First-principles data

Crystal; Space group; Method; E above hull [meV atom⁻¹]; Cohesive energy (E_coh) [eV/atom]; ρ_calc [g/cm³]
AgCuScF6; C2/c, No. 15; DFT-r2SCAN; 60; 4.49; 4.24